WC gives AgCuCdSiSe4 (I-4) (remark: doubtful: it includes the strain energy of another functional's geometry) an E$_{form}$ of -0.3 eV atom⁻¹. r2SCAN gives the Al$_{20}$V$_{2}$Sc(100) surface (Fd$\bar{3}$m, No. 227) (top layer 2 Al, then 4 Al (out of ScAl$_{4}$) and 2 Al) an E$_{vac}$ − E$_{F}$ of 4.6 eV. r2SCAN+U predicts that Co$_{4}$LuBaO$_{7}$ (Cc, No. 9) has a hull distance of 0.0 meV per atom and a ρ of 6.30 g/cm^3. r2SCAN+rVV10 gives Ba(OH)Cl·2H$_{2}$O (P4/nmm, No. 129) a computed energy gap of 5.5 eV.